HSE06+SOC predicts that negative charge carriers (e⁻) in orthorhombic TlHCO2 (space group Pnna) has a thermopower at 300 K for a doping level of 1e+18 cm⁻³ of -470 μV K⁻¹, a thermopower at 300 K for a doping level of 1e+19 cm⁻³ of -276 μV K⁻¹, a thermopower at 300 K for a doping level of 1e+20 cm⁻³ of -119 μV K⁻¹ and a thermopower at 300 K for a doping level of 1e+21 cm⁻³ of -59 μV K⁻¹.
r2SCAN+U gives tetragonal Mg30NiO32Sr (space group P4/mmm) an avg. Bader charge (Sr) of 1.46 e, an avg. Bader charge (Mg) of 1.74 e, an avg. Bader charge (Ni) of 1.24 e and an avg. Bader charge (O) of -1.72 e.
r²SCAN gives orthorhombic Mo3Pt2Rh3 (space group Pmmm) a volume per atom of 14.6 Å^3/atom.
r2SCAN+rVV10 predicts that CdGaCl4 (space group P-1) has a computed monolayer energy gap of 3.39 eV and a computed smallest direct gap of the isolated layer of 3.78 eV.
r2SCAN+rVV10 shifted to the HSE06 gap gives orthorhombic AsBaMgPSr (space group Cmc2_1) a refractive index for 589 nm light polarised parallel to the a-axis of 3.36, a b-axis refractive index at 589 nm of 3.38 and a c-axis refractive index at 589 nm of 3.59.
HSE predicts that rhombohedral AuBa2Cu (space group R3m) has a heat of formation of -0.39 eV atom⁻¹.
r2SCAN shifted to the HSE06 gap gives Na3Y2US6 (space group C2/m) a computed energy difference ΔE (absorption onset minus band gap) of 0.01 eV, a direct absorption edge (α = 10 μm⁻¹) of 1.59 eV, a direct-transition absorption coefficient α(589 nm) of 4.7 per μm and a η_max of an ideal 0.5 μm thick solar cell (direct transitions only) of 32.2 %.
r2SCAN+SOC gives trigonal BiI3 (space group P-31m) (remark: The undoped crystal's own electrons and holes change the coefficient by 10 μV/K or more up to 10¹⁸ per cm³ at 900 K, and the second set's often at heavier doping and lower temperature too. Those values hang on the gap, and on giving electrons and holes the same relaxation time. r2SCAN usually makes a gap too narrow. HSE06 gives these bands a gap of 1.53 eV) an undoped electrical conductivity over relaxation time at 900 K of 0.0029 ×10¹⁸ per Ω m s.
r²SCAN predicts that a statistically disordered mixed crystal of Ba0.514Sr0.486O2 (space group I4/mmm) has a volume per atom of 15.5 Å^3/atom.
r2SCAN+SOC gives p-type carriers in monoclinic MgO9Zr4 (space group C2/m) (remark: The holes are so heavy that they may hop rather than move in bands, which the calculation assumes) a thermopower at 600 K for a doping level of 1e+18 cm⁻³ of 726 μV K⁻¹, a thermopower at 600 K for a doping level of 1e+19 cm⁻³ of 528 μV K⁻¹, a thermopower at 600 K for a doping level of 1e+20 cm⁻³ of 331 μV K⁻¹ and a thermopower at 600 K for a doping level of 1e+21 cm⁻³ of 147 μV K⁻¹.
r2SCAN+rVV10 predicts that a film of BaNiO3(10-10) [P6_3/mmc] on MgPdF6(0001) [R-3] has a work of separation of 1.13 J m-2, a minimum interfacial distance of 2.09 Å and an interfacial dipole energy of -4.42 eV.
HSE predicts that monoclinic O6Sn3W (space group P2_1/m) has a heat of formation of -1.55 eV atom⁻¹.
r2SCAN+SOC predicts that electrons in CaMg2Bi2 (space group P-3m1) (remark: The undoped crystal's own electrons and holes change the coefficient by 10 μV/K or more up to 10¹⁸ per cm³ at 600 K and up to 10¹⁹ at 900 K, and the second set's often at heavier doping and lower temperature too. Those values hang on the gap, and on giving electrons and holes the same relaxation time. r2SCAN usually makes a gap too narrow. HSE06 gives these bands a gap of 0.51 eV) has a largest ratio of power factor to scattering time at 300 K of 18 ×10¹⁰ W/(m K² s), a largest ratio of power factor to scattering time at 600 K of 51 ×10¹⁰ W/(m K² s) and a largest ratio of power factor to scattering time at 900 K of 85 ×10¹⁰ W/(m K² s).
r²SCAN predicts that trigonal CHfInNb (space group P-3m1) has a heat of formation of -0.67 eV atom⁻¹.
SevenNet-l3i5 (machine-learned potential) predicts that tetragonal AuCu2In2NiZr2 (space group P-4m2) has a volume per atom of 17.3 Å^3/atom.
r²SCAN predicts that Ti2MnFe3 (space group R-3m) has a magnetic moment per atom of 1.14 Bohr magnetons per atom.